[r²SCAN] In2Ge2ScGaSe6 [No. 5]: lowest zone-centre optic mode frequency (negative when imaginary) = -93.31 cm-1
[PBEsol] Pb3Si2 [No. 166]: lowest zone-centre optic mode frequency (negative when imaginary) = 16.22 cm-1
[BLYP] L21 TaCo2Al: lowest zone-centre optic mode frequency (negative when imaginary) = 170.3 cm-1
[r²SCAN] Cu3NCl2I [No. 6]: lowest zone-centre optic mode frequency (negative when imaginary) = -71.10 cm-1
[r²SCAN] CdZn4S3Te2 [R3m], +1.5% biaxial strain in the (11-20) plane: lowest zone-centre optic mode frequency (negative when imaginary) = 29.29 cm-1
[PET-OMat-S (machine-learned potential)] AuCu I, -1% uniaxial strain along [110]: lowest zone-centre optic mode frequency (negative when imaginary) = 141.7 cm-1
[PBEsol] NbCr3 [No. 71], on the lattice of VCr3: lowest zone-centre optic mode frequency (negative when imaginary) = 232.2 cm-1
[PBEsol] ScAl5N6 [No. 115]: lowest zone-centre optic mode frequency (negative when imaginary) = 122.8 cm-1, average high-frequency dielectric constant = 5.116, κl,avg (300 K) = 101.2 W/m·K, basal-plane (⊥ c) lattice thermal conductivity at T = 300 K = 129.6 W/m·K, c-axis κ_lat at 300 K = 44.25 W/m·K, mean phonon thermal conductivity κph at 300 K, excluding phonon-isotope scattering = 101.2 W/m·K
[GFN1-xTB (tight binding)] SnSi3 [No. 59], -1.5% biaxial strain in the (010) plane: lowest zone-centre optic mode frequency (negative when imaginary) = 55.87 cm-1
[PBEsol] Cd5SSe2Te2 [No. 160]: lowest zone-centre optic mode frequency (negative when imaginary) = 36.08 cm-1
[HSE06] Ba2RuZnN [No. 123]: lowest zone-centre optic mode frequency (negative when imaginary) = 25.52 cm-1
[PBEsol] CdHgZn2S4 [No. 8], +0.75% uniaxial strain along [010]: lowest zone-centre optic mode frequency (negative when imaginary) = 29.54 cm-1
[PBEsol] TiAgB [No. 63], -1.2% biaxial strain in the (100) plane: lowest zone-centre optic mode frequency (negative when imaginary) = 154.1 cm-1
[PBEsol] CaMg2Ga2N4 [No. 8]: lowest zone-centre optic mode frequency (negative when imaginary) = 110.7 cm-1, average high-frequency dielectric constant = 6.059, directionally averaged long-wavelength refractive index = 2.462
[LDA] AgGaSe2 [No. 166]: lowest zone-centre optic mode frequency (negative when imaginary) = 74.36 cm-1
[PBEsol] TiNbVW [No. 216], at 6 GPa: lowest zone-centre optic mode frequency (negative when imaginary) = 176.9 cm-1